At the r²SCAN level, Ba8Sr8Ca8WMo7O48 (space group F-43m, #216) shows a cell volume of 4611 Å³ and a number of formula units Z of 4.
At the AM05 level, In4AlPSb4 (space group R3m) shows a unit cell volume (hexagonal axes) of 955.6 Å³ and a number of formula units Z of 3.
According to GGA-PBEsol, MgZr2Cu2 (space group P4/mbm, #127) has a unit cell volume (10 atoms) of 175.7 Å³.
At the r²SCAN level, Cs4NiO4 (space group C2/m, #12) shows a volume of the conventional unit cell of 422.5 Å³ and a number of formula units Z of 2.